Computed values

* brownmillerite-type Sr₂Co₂O₅ [Ima2, orthorhombic]: r2SCAN0 theoretical direct gap Eg^dir 3.98 eV
* AuSiTe [Pnma, orthorhombic]: r2SCAN+rVV10 real part of the relative permittivity at 633 nm 4.1, dielectric loss factor ε″ at 633 nm wavelength 11
* CsRbMoSe₄ [P2₁/m, monoclinic]: HSE06 theoretical bandgap energy 1.9 eV
* Ba₃Ga₂Sb₄ [C2/m, monoclinic], electrons: HSE06 with spin–orbit coupling absolute Seebeck coefficient S(T = 900 K) at doping level N = 1e+21 cm⁻³ -26 uV/K
* Pb4SnSe2Te3 [C2/m], (010) surface, 8.9 Å film: HSE06 theoretical bandgap energy 1.4 eV
* La₂Ag₄InSn₃ [P-4m2, tetragonal]: r2SCAN elastic stiffness constant C11 106 GPa, elastic stiffness constant C12 45.5 GPa, elastic stiffness constant C13 63.1 GPa, elastic stiffness constant C33 102 GPa, elastic stiffness constant C44 30.5 GPa, elastic stiffness constant C66 33.2 GPa
* Ni2CrO2(BO3) [Pbam]: r2SCAN+U K0 199 GPa
* BiMg2IrO8 [Cmmm]: r2SCAN average phonon frequency of the Bi atoms 137 cm⁻¹, average phonon frequency of the Mg atoms 307 cm⁻¹, average phonon frequency of the Ir atoms 215 cm⁻¹, average phonon frequency of the O atoms 449 cm⁻¹
* Hf₃Ta₂Ge₃ [P6₃/mcm, hexagonal]: r2SCAN cell volume per atom 18 Å³/atom
* bilayer with HfS₃ on top of BiOI: r2SCAN+rVV10 interfacial binding energy (Eb) 13.70 meV/Å², separation between the two sheets 3.614 Å
* TlAg₂SrF₈ [P2/m, monoclinic]: r2SCAN net magnetization 0.067 T, spin polarization of the density of states at the Fermi level -100 %
* Ca₂ZnN₂ [I4/mmm, tetragonal], nitrogen-site vacancy: DD-RSH-CAM (remark: further charges may be stable) (+/0) thermodynamic transition level above the valence band edge 2.02 eV, donor ionization energy (+/0) 0.08 eV
* infinite-layer SrFeO₂: r2SCAN+U E(VB) − E(VB−1) in the spin channel of the valence-band maximum 0.54 eV
* MgCuAs [P4/nmm]: r2SCAN with spin–orbit coupling (remark: The undoped crystal's own electrons and holes change the coefficient by 10 μV/K or more up to 10¹⁹ per cm³ at 300 K, up to 10²⁰ at 600 K and up to 10²⁰ at 900 K, and the second set's often at heavier doping and lower temperature too. Those values hang on the gap, and on giving electrons and holes the same relaxation time. r2SCAN usually makes a gap too narrow. HSE06 gives these bands a gap of 0.16 eV) intrinsic a-axis thermopower at 300 K 145 uV/K, intrinsic a-axis thermopower at 600 K 102 uV/K, intrinsic a-axis thermopower at 900 K 76 uV/K, thermopower S (undoped, c direction, 300 K) -49 uV/K, thermopower S (undoped, c direction, 600 K) -24 uV/K, thermopower S (undoped, c direction, 900 K) -29 uV/K
* K2LiGaF6 [Fm-3m], interstitial F, in the growth that favours it most: r2SCAN with HSE06 band edges formation energy (charge 0, Fermi level at VBM) 2.53 eV, formation energy (charge -1, Fermi level at VBM) 6.10 eV
* W₂Mo₂SeS₇ [P1, triclinic]: HSE06+D3(BJ) cell volume per atom 17 Å³/atom